DFT results

Task: estimate the r²SCAN+rVV10 result for SrAl₂I₈ (P2/c, No. 13).
Answer: unit cell volume 931.0 Å³, number of atoms in the cell 22 and volume per atom 42.32 Å³

Q: What does DFT-HSE06 give for NiAlSn (F4̄3m, No. 216)?
A: The unit cell volume is 203.7 Å³ and the number of formula units Z is 4.

Task: estimate the PET-OMAD-S (machine-learned potential) result for Cd₃STe₂ (Cm, No. 8).
Answer: unit cell volume 739.2 Å³ and number of formula units Z 4

Task: estimate the DFT-r2SCAN result for La₂Ir₄GaSb₃ (P4̄m2, No. 115).
Answer: unit cell volume 209.9 Å³ and number of formula units Z 1